formula & symmetry & system & theory & result \\
\hline
double half-Heusler Ti$_{2}$FeNiSb$_{2}$ & I-42d & - & DFT (r2SCAN) & hole effective mass in the ab plane 1.5 m₀; effective mass of holes in the c direction 12 m₀ \\
trigonal CaMnSbO$_{6}$ & P-31c & - & r2SCAN+U & bulk elastic modulus 111 GPa \\
orthorhombic Ba$_{2}$AgGa$_{3}$ & Fmmm & - & DFT (r2SCAN) & Im ε$_{inter}$ at ħω = 0.5 eV 30; Im ε$_{inter}$ at ħω = 0.75 eV 31; Im ε$_{inter}$ at ħω = 1 eV 32; Im ε$_{inter}$ at ħω = 1.25 eV 26; Im ε$_{inter}$ at ħω = 1.5 eV 17; Im ε$_{inter}$ at ħω = 2 eV 8.2 \\
In2SbTe & P4/mmm & - & r2SCAN+rVV10 & Im ε$_{inter}$ at ħω = 0.5 eV 9.2; Im ε$_{inter}$ at ħω = 0.75 eV 8.5; Im ε$_{inter}$ at ħω = 1 eV 13; Im ε$_{inter}$ at ħω = 1.25 eV 10; Im ε$_{inter}$ at ħω = 1.5 eV 14; Im ε$_{inter}$ at ħω = 2 eV 32 \\
YMgRu & P21/c & - & DFT (r2SCAN) & EFG tensor eigenvalue V$_{zz}$ for Ru 4.34 ×10²¹ V/m²; EFG asymmetry parameter η at the Ru site 0.37; magnitude of the Ru quadrupole coupling constant 48.2 MHz; frequency of the uppermost Ru NQR line 14.1 MHz \\
trigonal SrFeIO$_{6}$ & P312 & - & hybrid DFT (HSE06) & calculated electronic band gap 3.41 eV \\
hexagonal CaAl$_{2}$P$_{2}$ & P6$_{3}$/mmc & - & DFT (r2SCAN) & ΔE$_{f}$ -0.89 eV/atom \\
tetragonal Pt$_{5}$AuP & P4/mmm & - & MS1 & N(E) within ~0.2 eV of E$_{F}$ 0.669 states/eV per atom \\
ScPdPtIn & F-43m & - & DFT (r2SCAN) & elastic modulus c$_{11}$ 171 GPa; elastic modulus c$_{12}$ 134 GPa; elastic modulus c$_{44}$ 70.5 GPa \\
zircon-type hafnium silicate & - & B at the Si position next to Y at the Hf position (BSi–YHf) & DFT (r2SCAN) & association energy for B$_{\mathrm{Si}}^{•}$ + Y$_{\mathrm{Hf}}$′ → (B$_{\mathrm{Si}}$-Y$_{\mathrm{Hf}}$)$^{×}$ (positive if bound) 0.70 eV; association energy for B$_{\mathrm{Si}}^{×}$ + Y$_{\mathrm{Hf}}$′ → (B$_{\mathrm{Si}}$-Y$_{\mathrm{Hf}}$)′ (positive if bound) 0.20 eV; association energy for B$_{\mathrm{Si}}$′ + Y$_{\mathrm{Hf}}$′ → (B$_{\mathrm{Si}}$-Y$_{\mathrm{Hf}}$)′′ (positive if bound) -0.19 eV \\
triclinic Cu$_{2}$CoF$_{8}$ & P-1 & - & r2SCAN+U+rVV10 & hull distance 62 meV/atom; volumetric mass density 4.36 g/cc \\
tetragonal YBi$_{2}$O$_{4}$Cl & P4/mmm & at a temperature of 300 K & DFT (r2SCAN) & median heat-carrier speed in the most thermally conductive direction 2.1 km s⁻¹; median τ$_{ph}$ (heat carriers, highest-κ direction) 12 ps \\